Calculated properties

crystal; space group; system; functional; intragrain lattice thermal conductivity along a for a grain size of 100 nm [W/m·K]; b-axis lattice thermal conductivity of a single 100 nm grain [W/m·K]; lattice contribution to the thermal conductivity along c within one grain of size 100 nm [W/m·K]
Ag2BeSiSe4; I-4; evaluated at temperature T = 300 K; r2SCAN; 0.75; 0.75; 0.58